Simulation summary

[DFT-PBEsol] Ag (space group Fm-3m): orientation-averaged linear thermal expansion coefficient αL(300 K) = 16.66 10⁻⁶/K, Grüneisen parameter at 300 K = 2.442, molar heat capacity at constant pressure and 300 K = 25.31 J/(mol K), entropy at 298.15 K = 41.21 J/(mol K); vs lab value: linear thermal expansion coefficient 19.5 10⁻⁶/K (273 to 373 K, mean coefficient), Grüneisen parameter 2.46 (298 K), heat capacity 25.35 J/(mol K) (fcc, 298 K), standard entropy 42.5 J/(mol K) (298 K)
[PET-OMAD-S (machine-learned potential)] ilmenite-type magnesium metastannate (MgSnO3) (space group R-3): orientation-averaged linear thermal expansion coefficient αL(300 K) = 7.711 10⁻⁶/K, Grüneisen parameter at 300 K = 1.212, molar heat capacity at constant pressure and 300 K = 95.90 J/(mol K), entropy at 298.15 K = 84.70 J/(mol K)
[PET-OMAD-S (machine-learned potential)] Cu3Pt (space group Pm-3m): orientation-averaged linear thermal expansion coefficient αL(300 K) = 13.68 10⁻⁶/K, Grüneisen parameter at 300 K = 2.370, molar heat capacity at constant pressure and 300 K = 97.64 J/(mol K), entropy at 298.15 K = 139.68 J/(mol K)
[DFT-PBEsol] AlB2-type tantalum diboride (TaB2): orientation-averaged linear thermal expansion coefficient αL(300 K) = 6.081 10⁻⁶/K, Grüneisen parameter at 300 K = 1.908, molar heat capacity at constant pressure and 300 K = 50.34 J/(mol K), entropy at 298.15 K = 47.58 J/(mol K); vs lab value: linear thermal expansion coefficient 8.2 10⁻⁶/K, heat capacity 48.12 J/(mol K) (AlB2 type), standard entropy 44.4 J/(mol K) (298 K)
[DFT (LDA)] zinc-blende BeSe (space group F-43m): orientation-averaged linear thermal expansion coefficient αL(300 K) = 6.551 10⁻⁶/K, Grüneisen parameter at 300 K = 0.841, molar heat capacity at constant pressure and 300 K = 39.16 J/(mol K), entropy at 298.15 K = 42.42 J/(mol K)
[DFT-PBEsol] Nb (space group Im-3m): orientation-averaged linear thermal expansion coefficient αL(300 K) = 7.355 10⁻⁶/K, Grüneisen parameter at 300 K = 1.713, molar heat capacity at constant pressure and 300 K = 25.09 J/(mol K), entropy at 298.15 K = 35.58 J/(mol K); vs lab value: linear thermal expansion coefficient 7.07 10⁻⁶/K (bcc), Grüneisen parameter 1.6 (bcc), heat capacity 25.4 J/(mol K) (273 to 373 K, mean over 0-100 C), standard entropy 36.5 J/(mol K) (bcc, 298 K, marked uncertain)
[DFT-PBE] rocksalt barium monoselenide (BaSe): orientation-averaged linear thermal expansion coefficient αL(300 K) = 15.56 10⁻⁶/K, Grüneisen parameter at 300 K = 1.530, molar heat capacity at constant pressure and 300 K = 50.08 J/(mol K), entropy at 298.15 K = 93.62 J/(mol K); vs lab value: standard entropy 90.8 J/(mol K) (B1, 298.15 K)
[DFT-PBEsol] MgSr (space group Pm-3m): orientation-averaged linear thermal expansion coefficient αL(300 K) = 22.48 10⁻⁶/K, Grüneisen parameter at 300 K = 1.220, molar heat capacity at constant pressure and 300 K = 51.02 J/(mol K), entropy at 298.15 K = 87.46 J/(mol K)